First-principles data

* BeCN$_2$ (space group Cc, No. 9): r2SCAN conventional cell volume (48 atoms) 353.3 Å³
* ZrTi3Si3Ge (space group Pm): PBEsol volume of the unit cell (8 atoms) 124.1 Å³
* InFrH$_4$ (space group I4$_1$/amd, No. 141): r2SCAN unit cell volume 524.6 Å³, number of formula units Z 4
* Tl$_4$S$_5$Te (space group I4/m, No. 87): SevenNet-l3i5 (machine-learned potential) cell volume V 527.9 Å³, number of formula units Z 2
* Y$_2$Si$_3$N$_4$O$_3$ melilite: SevenNet-0 (machine-learned potential) unit cell volume 289.9 Å³, number of formula units Z 2
* SrPb$_4$Te$_5$ (space group R-3m, No. 166): PBEsol unit cell volume (hexagonal axes) 1023 Å³, number of formula units Z 3, volume per atom 34.08 Å³
* Mn$_2$ThGe$_2$ (space group I4/mmm, No. 139): PBEsol unit cell volume 169.4 Å³, number of formula units Z 2
* AgSbHf$_2$O$_6$ (space group R3, No. 146): PBE+U unit cell volume (hexagonal axes) 479.3 Å³, number of atoms in the cell 30
* Mg2Mo3O8 (space group P63mc): r2SCANh volume of the conventional unit cell 282.1 Å³, number of formula units Z 2, volume per atom 10.85 Å³
* Li$_2$O$_3$ (space group Pn-3m, No. 224): PET-OMat-S (machine-learned potential) unit cell volume (Z = 2) 89.38 Å³
* CaC2N2SeS (space group P-1): r2SCAN+SOC (remark: doubtful: it relaxed to a cell whose proportions differ from the given one's by over 8%) unit cell volume (14 atoms) 254.8 Å³, volume per atom 18.20 Å³
* Cr$_2$AsP$_3$ (space group P2$_1$, No. 4): r2SCAN unit cell volume 189.1 Å³, number of formula units Z 2